{"formula": "SiTe2", "sg": "P-3m1, trigonal", "xc": "r2SCAN+rVV10", "calculated layer band gap [eV]": 0.00}
{"formula": "Ru3Ta2Zr", "sg": "P4/mmm, tetragonal", "xc": "r²SCAN", "calculated band gap [eV]": 0.0}
{"formula": "In4Ca9N", "sg": "I4/m, tetragonal", "xc": "r²SCAN", "unscreened plasma energy of free electrons [eV]": 2.23, "least unscreened plasma energy over polarisations [eV]": 2.12, "lowest plasmon [eV]": 10.46, "plasmonic quality −ε1/ε2 at 633 nm": 0.59, "sunlight absorbed by an opaque piece [%]": 45, "daylight through a 10 nm film [%]": 47}
{"formula": "melilite-type CuBa2Ge2O7", "xc": "r²SCAN", "energy above hull [meV/atom]": 29, "cohesive energy [eV/atom]": 5.15, "density [g/cm³]": 5.04}
{"formula": "GaRh2B2", "sg": "I4/mmm, tetragonal", "xc": "r²SCAN", "wavelength (dip in reflectance) [nm]": 570, "reflectance (dip in reflectance) [%]": 31}
{"formula": "Y3CaTe4", "sg": "Cmmm, orthorhombic", "xc": "r2SCAN+rVV10", "field gradient Vzz (Ca) [×10²¹ V/m²]": 0.07, "field gradient's asymmetry (Ca)": 0.58, "quadrupole coupling size (Ca) [MHz]": 0.074, "highest NQR line (Ca) [MHz]": 0.015}
{"formula": "Sc2Zn3Ga3", "sg": "Pmmm", "xc": "r²SCAN", "resistivity times mean free path along worst axis [×10⁻¹⁶ Ω m²]": 13.5}
{"formula": "S substituting for Si at the C49-TiSi2(021)/Si(110) interface", "case": "0.6×10¹⁴ per cm²", "xc": "r²SCAN", "remark": "another sort of site lies lower; the contact is strongly strained; an idealized interface; this method failed its lab check", "segregation energy (from the interior of Si) [eV]": -2.33, "segregation energy (from the interior of C49-TiSi2) [eV]": -1.35}
{"formula": "YSrSe2F", "sg": "P4/nmm, tetragonal", "xc": "r²SCAN", "bulk modulus [GPa]": 58}
{"formula": "WRu2O7", "sg": "P21/c, monoclinic", "xc": "r2SCAN+rVV10", "energy of formation [eV per atom]": -1.6}
{"formula": "Pu2CdO8", "sg": "C2/m, monoclinic", "xc": "r²SCAN", "volume [Å³ per atom]": 15}
{"formula": "Mg30FeAlO32", "sg": "P4/mmm", "xc": "r2SCAN+U", "site moments (Fe) [μB]": 2.66}
{"formula": "InNF", "sg": "C2/m, monoclinic", "xc": "r2SCAN+rVV10", "hole density of states mass [m_e]": 2.3, "effective density of valence states at 300 K [per cm³]": 8.9e+19, "distance to the next valence band [eV]": 0.09}
{"formula": "ordered GaP0.5Sb0.5", "sg": "R3m, rhombohedral", "case": "+2.4% biaxial strain in the (0001) plane", "xc": "GGA-PBEsol", "energy relative to the unstrained cell [meV/atom]": 11.57, "mean in-plane stress, positive in tension [GPa]": 3.063}
{"formula": "ordered Hf0.5Ti2.5In", "sg": "I4/mmm, tetragonal", "xc": "r²SCAN", "states at Fermi level with spin-orbit coupling [per eV per atom]": 0.73}
{"formula": "UAg3Cl2F6", "sg": "C2/m, monoclinic", "xc": "r2SCAN+U shifted to the HSE06 gap", "onset of direct absorption at 1 per μm [eV]": 3.07, "calculated onset above band gap [eV]": 0.10, "onset of direct absorption at 10 per μm [eV]": 5.97, "direct absorption at 589 nm [per μm]": 0.00, "efficiency of an ideal solar cell 0.5 μm thick by direct absorption [%]": 3.9}
{"formula": "CuLa2Si", "sg": "Pmmm, orthorhombic", "xc": "GGA-PBEsol", "bulk modulus [GPa]": 61}
{"formula": "Zn2Sn2AsP3", "sg": "C2", "xc": "r2SCAN's bands fitted to HSE06's (with spin-orbit coupling)", "band gap of the bands used, in HSE06 with spin-orbit coupling [eV]": 1.37}
{"formula": "RuEuPrH6", "sg": "F-43m, cubic", "case": "(1 1 1) face", "xc": "r²SCAN", "remark": "on the PrH3 side of (111), next to Eu and Pr", "energy of H2's fragments side by side in r2SCAN [eV]": 0.41}
{"formula": "VNb2Mg2O8", "sg": "C2/c, monoclinic", "xc": "r2SCAN+U", "elastic constant (C44) [GPa]": 76.2, "elastic constant (C55) [GPa]": 61.5, "elastic constant (C66) [GPa]": 62.6, "elastic constant (C15) [GPa]": -14.4, "elastic constant (C25) [GPa]": -0.1, "elastic constant (C35) [GPa]": -33.1}
{"formula": "Zn8Mg3Sc", "sg": "P3m1, trigonal", "xc": "r²SCAN", "resistivity times mean free path along worst axis [×10⁻¹⁶ Ω m²]": 19.3}
{"formula": "MoSr3N4", "sg": "C2/c, monoclinic", "xc": "r²SCAN", "shear modulus [GPa]": 30.1, "Young's modulus [GPa]": 79.4, "Poisson ratio": 0.32, "density [g/cm³]": 4.58, "hydrostatic bulk modulus [GPa]": 73.8, "universal anisotropy index": 0.83}
{"formula": "PdCoGe", "sg": "Cmcm, orthorhombic", "xc": "GGA-PBEsol", "largest atomic moment [μB]": 1.05, "magnetisation [T]": 0.00, "size of the spin polarisation at Fermi level [%]": 0.00, "lead of parallel spins over the best other order [meV per magnetic atom]": -17}
{"formula": "Pb2Bi2Se5", "sg": "P-3m1", "xc": "r2SCAN+rVV10", "gap slope with pressure [meV/GPa]": -126, "calculated gap slope with log volume [eV]": 4.77, "calculated least direct gap slope with log volume [eV]": 4.77, "hydrostatic bulk modulus [GPa]": 37.8}
{"formula": "AgSi2P3", "sg": "Imm2, orthorhombic", "xc": "PET-OMat-S+D3(BJ) (machine-learned potential)", "shear modulus (Hill average) [GPa]": 38.67, "Young's modulus (Hill average) [GPa]": 101.7, "Poisson's ratio (Hill average)": 0.315, "longitudinal speed of sound in a polycrystal [km/s]": 6.183, "transverse speed of sound in a polycrystal [km/s]": 3.215, "elastic Debye temperature [K]": 401.3}
{"formula": "Co2Ti3Sc2", "sg": "C2/m, monoclinic", "xc": "r²SCAN", "net moment [μB per atom]": 0.0}
{"formula": "Rh4BaSi4", "sg": "I4/m, tetragonal", "xc": "r²SCAN", "shear modulus [GPa]": 50.7, "Young's modulus [GPa]": 136, "Poisson ratio": 0.34, "density [g/cm³]": 7.00, "hydrostatic bulk modulus [GPa]": 142, "universal anisotropy index": 0.49}
{"formula": "α-SbO2", "xc": "r²SCAN", "largest longitudinal e [C/m²]": 0.36, "largest longitudinal d [pC/N]": 3.4, "largest shear d [pC/N]": 8.8, "size of hydrostatic d [pC/N]": 2.0, "largest longitudinal g [mV m/N]": 18.0, "largest thickness coupling k2 [%]": 0.4}
{"formula": "CrF4", "sg": "I41md, tetragonal", "xc": "r2SCAN+U", "field gradient Vzz (Cr) [×10²¹ V/m²]": -6.68, "field gradient's asymmetry (Cr)": 0.60, "quadrupole coupling size (Cr) [MHz]": 24.2, "highest NQR line (Cr) [MHz]": 12.8}
{"formula": "SnGaAgSe4", "sg": "I-4, tetragonal", "case": "at 300 K", "xc": "r2SCAN+rVV10", "median free path (heat carriers) [nm]": 62, "median speed (heat carriers) [km/s]": 1.5, "median lifetime (heat carriers) [ps]": 34}
{"formula": "Bi2Au2NaK3", "sg": "Pm, monoclinic", "xc": "RS-DDH", "calculated widest gap near the Fermi level [eV]": 1.117, "calculated gap between filled and empty levels [eV]": 1.117}
{"formula": "Fm-3m NaH(100) on P4/nmm BaHCl(001)", "xc": "r2SCAN+rVV10 with HSE06 band edges", "valence offset (film less substrate) [eV]": 0.826, "conduction offset (film less substrate) [eV]": 1.29}